Simulation summary

When TiTa2Mo (F-43m, cubic) (at the lattice parameters of TiV2Mo) is calculated with r2SCAN meta-GGA, the electron-phonon resistivity at 300 K is 14.7 uOhm cm. When Mg2Y (P6/mmm, hexagonal) is calculated with DFT (PBEsol), the electron-phonon resistivity at 300 K is 20.0 uOhm cm. We ran DFT (PBEsol) on ScPtPdZn (I-4m2, tetragonal) and found that its electron-phonon resistivity at 300 K is 8.9 uOhm cm. We ran r2SCAN meta-GGA on Sc5Ru4Pd (P4/mmm, tetragonal) and found that its electron-phonon resistivity at 300 K is 7.7 uOhm cm. We ran r2SCAN meta-GGA on Pt2HgPo3 (P-3m1, trigonal) and found that its electron-phonon resistivity at 300 K is 68.7 uOhm cm. We ran r2SCAN meta-GGA on LaPdGaSn (R3m) and found that its electron-phonon resistivity at 300 K is 28.8 uOhm cm. When LaAgCuGa3 (P-6m2, hexagonal) is calculated with DFT (PBEsol), the electron-phonon resistivity at 300 K is 19.9 uOhm cm. When V4N (Cmmm, orthorhombic) is calculated with DFT (PBEsol) (remark: doubtful: it relaxed to a cell whose proportions differ from the given one's by over 8%), the electron-phonon resistivity at 300 K is 16.2 uOhm cm. We ran r2SCAN meta-GGA on Sc2PSe (P4/mmm) and found that its electron-phonon resistivity at 300 K is 18.2 uOhm cm. We ran DFT (PBEsol) on RuPdCuGa (Pmmm, orthorhombic) and found that its electron-phonon resistivity at 300 K is 16.3 uOhm cm. We ran DFT (PBEsol) on Hf4RhAg (P4/mmm, tetragonal) and found that its electron-phonon resistivity at 300 K is 23.2 uOhm cm. When Sc8Te (P-62m, hexagonal) is calculated with PBEsol + SOC, the electron-phonon resistivity at 300 K is 99.0 uOhm cm. We ran DFT (PBEsol) on Mo3Cu2Al3 (P3m1, trigonal) (at the lattice parameters of Ta3Cu2Al3) and found that its electron-phonon resistivity at 300 K is 115.4 uOhm cm. We ran r2SCAN meta-GGA on Sr2Ir2GaSn (P4mm) and found that its electron-phonon resistivity at 300 K is 55.0 uOhm cm. We ran DFT (PBEsol) on TaCo2Cu (P4/mmm) and found that its electron-phonon resistivity at 300 K is 10.1 uOhm cm. We ran r2SCAN meta-GGA on C15 LaNi2 and found that its electron-phonon resistivity at 300 K is 33.0 uOhm cm. We ran DFT (PBEsol) on Nb6RuAlC4 (P-6m2) and found that its electron-phonon resistivity at 300 K is 64.8 uOhm cm. We ran r2SCAN meta-GGA on LuCoC2 (Amm2, orthorhombic) and found that its electron-phonon resistivity at 300 K is 43.0 uOhm cm. We ran r2SCAN meta-GGA on Mg2Ga (P-62c) and found that its electron-phonon resistivity at 300 K is 31.0 uOhm cm. We ran r2SCAN meta-GGA on TaMo5 (P-3m1, trigonal) and found that its electron-phonon resistivity at 300 K is 5.0 uOhm cm. When Co3PtSi4 (R3) (on the lattice of Co3NiSi4) is calculated with r2SCAN meta-GGA, the electron-phonon resistivity at 300 K is 33.1 uOhm cm. We ran PBEsol + SOC on Hf2S (P-3m1, trigonal) and found that its electron-phonon resistivity at 300 K is 25.0 uOhm cm. We ran DFT (PBEsol) on ThSi2-type BaGe2 and found that its electron-phonon resistivity at 300 K is 113.3 uOhm cm. We ran r2SCAN meta-GGA on Co2NbSi2 (I4/mmm, tetragonal) and found that its electron-phonon resistivity at 300 K is 13.6 uOhm cm. When LaScRhSi2 (I-4m2, tetragonal) is calculated with DFT (PBEsol), the electron-phonon resistivity at 300 K is 60.5 uOhm cm. We ran r2SCAN meta-GGA on CuAl (C2/m, monoclinic) and found that its electron-phonon resistivity at 300 K is 6.9 uOhm cm. In experiments on CuAl (body-centered orthorhombic), the resistivity is 11.4 μΩ cm. When TaW3 (P4/mmm, tetragonal) is calculated with r2SCAN meta-GGA, the electron-phonon resistivity at 300 K is 4.2 uOhm cm. We ran r2SCAN meta-GGA on ordered Nb0.5Ta0.5C (R-3m, rhombohedral) and found that its electron-phonon resistivity at 300 K is 24.1 uOhm cm. When V3AgCu (I4mm, tetragonal) is calculated with r2SCAN meta-GGA, the electron-phonon resistivity at 300 K is 46.9 uOhm cm. We ran DFT (PBEsol) on DyCu2Si2 (I4/mmm, tetragonal) and found that its electron-phonon resistivity at 300 K is 9.2 uOhm cm. We ran r2SCAN meta-GGA on CaLaPt2 (Amm2) and found that its electron-phonon resistivity at 300 K is 19.0 uOhm cm. We ran r2SCAN meta-GGA on Sr10Si10O (Immm, orthorhombic) and found that its electron-phonon resistivity at 300 K is 390.0 uOhm cm.